r2SCAN gives Ba2Mg3Zn2 in C2/m a second-order elastic constant C44 of 23.3 GPa, a second-order elastic constant C55 of 10.7 GPa, a second-order elastic constant C66 of 16.2 GPa, a second-order elastic constant C15 of -2.4 GPa, a second-order elastic constant C25 of 0.4 GPa and a second-order elastic constant C35 of -0.2 GPa.